{"compound": "tetragonal LaNiRhIn2", "space_group": "P4/nmm, no. 129", "method": "r²SCAN", "imaginary part of the interband dielectric function at 0.5 eV": 77, "imaginary part of the interband dielectric function at 0.75 eV": 52, "imaginary part of the interband dielectric function at 1 eV": 40, "imaginary part of the interband dielectric function at 1.25 eV": 22, "imaginary part of the interband dielectric function at 1.5 eV": 20, "imaginary part of the interband dielectric function at 2 eV": 18}
{"compound": "FeB", "space_group": "P-6m2", "method": "HSE06", "remark": "without LO-TO splitting", "highest phonon wavenumber at q = 0 (without LO–TO splitting) [cm^-1]": 648}
{"compound": "monoclinic Ba2BiTaO6", "system": "vacant barium site, at the chemical potential limit most favorable to the defect", "method": "r2SCAN with HSE06 band edges", "remark": "The perfect crystal gains by a distortion that a defect or a carrier set off in another calculation, so it is probably unstable at 0 K, and these numbers are for the undistorted form", "energy of formation for net charge -2 with the electron chemical potential at the VBM [eV]": 2.68}
{"compound": "tetragonal AlAsS4", "space_group": "I-4, no. 82", "method": "r2SCAN+rVV10", "average atomic basin volume of aluminum from Bader analysis [Å^3]": 5.3, "average atomic basin volume of arsenic from Bader analysis [Å^3]": 14.1, "average atomic basin volume of sulfur from Bader analysis [Å^3]": 30.2}
{"compound": "tetragonal TiNbMoAl", "space_group": "P4mm, no. 99", "method": "TM", "ΔE_f [eV atom⁻¹]": -0.3}
{"compound": "BaSr3Pb2", "space_group": "Pmc21", "method": "r²SCAN", "m_e* (DOS) [m₀]": 0.16, "N_c at 300 K [per cm³]": 1.7e+18, "energy separation to the next conduction band [eV]": 0.30, "effective mass (holes) [m₀]": 0.45, "m_h* (DOS) [m₀]": 0.99, "N_V (300 K) [per cm³]": 2.5e+19}
{"compound": "rhombohedral FrTl(SeO4)2", "space_group": "R-3, no. 148", "method": "r²SCAN", "calculated bandgap [eV]": 2.7}
{"compound": "MgPt5Ga", "space_group": "P4/mmm", "method": "r²SCAN", "distance between the nearest platinum and gallium atoms [angstrom]": 2.55, "distance between the nearest magnesium and platinum atoms [angstrom]": 2.77}
{"compound": "Pt6Ge2Si", "space_group": "P-62m", "method": "r²SCAN", "CIELAB lightness L*": 81, "a*": -3, "CIE b*": 4, "metric chroma C*_ab": 5}
{"compound": "Eu(H2PO4)2·H2O", "space_group": "P-1", "method": "r2SCAN+rVV10", "formation energy relative to the convex hull [meV per atom]": 15, "cohesion energy [eV atom⁻¹]": 4.65, "mass density [g/cm3]": 3.07}
{"compound": "rhombohedral GaAl6P4As3", "space_group": "R3m, no. 160", "system": "-2% equibiaxial strain in (11-20)", "method": "r²SCAN", "lowest q = 0 optical phonon frequency ν_opt (minus sign if imaginary) [cm^-1]": 46.82}
{"compound": "cubic Fe2CoGe", "space_group": "F-43m, no. 216", "method": "r²SCAN", "plasma energy ħω_p [eV]": 5.96, "Fermi velocity v_F (rms) [×10⁵ m/s]": 4.88, "ρλ [×10⁻¹⁶ Ω m²]": 8.50, "spin polarisation of the current [%]": 76}
{"compound": "C-type aluminum metaphosphate", "space_group": "Cc, no. 9", "method": "HSE06", "calculated bandgap [eV]": 8.0}
{"compound": "RbSnSbI6", "space_group": "P312", "method": "r2SCAN+rVV10", "distance between the nearest antimony and iodine atoms [angstrom]": 3.04, "distance between the nearest tin and iodine atoms [angstrom]": 3.17, "distance between the nearest rubidium and iodine atoms [angstrom]": 3.58}
{"compound": "trigonal HgGeTe", "space_group": "P3m1, no. 156", "method": "r2SCAN+rVV10", "centroid of the Hg-projected phonon DOS [cm^-1]": 49, "centroid of the Ge-projected phonon DOS [cm^-1]": 111, "centroid of the Te-projected phonon DOS [cm^-1]": 90}
{"compound": "rhombohedral ordered Hg0.5Cd0.5Te", "space_group": "R3m, no. 160", "method": "r2SCAN+rVV10", "percentage change in lattice constant a for a volume change of 1%": 0.33, "percent c-axis strain at 1% volumetric strain": 0.34}
{"compound": "Tl2Pb2VO5", "space_group": "P21/m", "system": "temperature: 300", "method": "Boltzmann equation in PET-OMat, on a structure that the potential relaxed and DFT didn't", "off-diagonal share of the lattice thermal conductivity at 300 K in an MLIP-based BTE calculation [%]": 29.89, "relative contribution of four-phonon processes to the scattering of heat-carrying modes at 300 K, from the Boltzmann transport equation with a machine-learned potential [%]": 16.8, "Λ at κ_cum/κ_L = 0.5 (MLP-based phonon BTE, 300 K) [nm]": 6.5, "a-axis lattice thermal conductivity at 300 K (BTE, machine-learned potential) [W/mK]": 0.43, "κ_lat along the b axis at 300 K from the phonon Boltzmann equation with a machine-learned potential [W/mK]": 1.17, "c-axis lattice thermal conductivity at 300 K from the Boltzmann transport equation with a machine-learned potential [W/mK]": 0.44}
{"compound": "triclinic Zn2MnSbO6", "space_group": "P1, no. 1", "system": "600 K", "method": "r2SCAN+U", "frequency below which phonons contribute 50% of κ_L [cm^-1]": 61, "frequency below which phonons contribute 90% of κ_L [cm^-1]": 215}
{"compound": "Cu2AlInBr8", "space_group": "C2", "system": "1 + 1 superlattice", "method": "r²SCAN", "calculated bandgap [eV]": 1.7}
{"compound": "PbBrI", "space_group": "R-3m", "system": "+2% biaxial strain in the (0001) plane, other dimensions held", "method": "LDA", "strain energy [meV per atom]": 3.989, "average in-plane stress (σ_xx + σ_yy)/2 (tensile > 0) [GPa]": 0.856}
{"compound": "monoclinic Sc8RhPt2", "space_group": "C2/m, no. 12", "method": "r²SCAN", "per-atom electron population of the occupied Sc(3d) states": 1.9, "centre of gravity of the occupied Sc 3d states with respect to the Fermi energy [eV]": -1.56, "per-atom electron population of the occupied Pt(5d) states": 8.9, "centre of gravity of the occupied Pt 5d states with respect to the Fermi energy [eV]": -3.77, "per-atom electron population of the occupied Rh(4d) states": 8.4, "centre of gravity of the occupied Rh 4d states with respect to the Fermi energy [eV]": -2.90}
{"compound": "orthorhombic BaH2Cl4", "space_group": "Fddd, no. 70", "method": "r2SCAN+rVV10", "average Bader charge of Ba [e]": 1.63, "average Bader charge of H [e]": 0.44, "average Bader charge of Cl [e]": -0.63}
{"compound": "Ta3VMn8", "space_group": "P3m1", "method": "r²SCAN", "ΔE_f [eV atom⁻¹]": 0.0}
{"compound": "RuGa6", "space_group": "Cmcm", "method": "r²SCAN", "spectral position of the reflectivity minimum [nm]": 470, "R_min at the reflectivity dip [%]": 60}